We ran r2SCAN+rVV10 with HSE06 band edges on Pm-3m ScAl3(111) on P63/mmc MoSe2(0001) (remark: this method failed a lab check: a barrier's change between two metals on one substrate) and found that its Ec − EF at the interface is 0.50 eV and its EF − Ev at the interface is 0.90 eV.